Computed values

CaAu6Al3 in P1
functional: DFT-r2SCAN
electric field gradient V_zz at Ca: 1.22 ×10²¹ V/m²
calcium electric field gradient (EFG) asymmetry parameter: 0.84
size of the Ca NMR quadrupolar coupling C_Q: 1.20 MHz
highest NQR transition frequency for Ca: 0.238 MHz

MgGa2Sn2 in P4/mbm
functional: DFT-r2SCAN
electric field gradient V_zz at Mg: 1.08 ×10²¹ V/m²
magnesium electric field gradient (EFG) asymmetry parameter: 0.00
size of the Mg NMR quadrupolar coupling C_Q: 5.19 MHz
highest NQR transition frequency for Mg: 1.56 MHz
electric field gradient V_zz at Ga: -3.63 ×10²¹ V/m²
gallium electric field gradient (EFG) asymmetry parameter: 0.64

C18H15NO3 in P-1
functional: r2SCAN+rVV10
electric field gradient V_zz at N: 4.32 ×10²¹ V/m²
nitrogen electric field gradient (EFG) asymmetry parameter: 0.84
size of the N NMR quadrupolar coupling C_Q: 2.13 MHz
highest NQR transition frequency for N: 2.05 MHz

Li3TlMg4F12 in Im-3
functional: DFT-r2SCAN
electric field gradient V_zz at Li: 0.28 ×10²¹ V/m²
lithium electric field gradient (EFG) asymmetry parameter: 0.13
size of the Li NMR quadrupolar coupling C_Q: 0.271 MHz
highest NQR transition frequency for Li: 0.136 MHz
electric field gradient V_zz at Tl: 0.00 ×10²¹ V/m²
electric field gradient V_zz at Mg: 0.56 ×10²¹ V/m²